Calculated properties

[hybrid DFT (HSE06)] hexagonal Li2O2 in P63/mmc, (0001) surface, ending in half a plane of Li over O, from the bulk band edges: surface electron affinity = -0.4 eV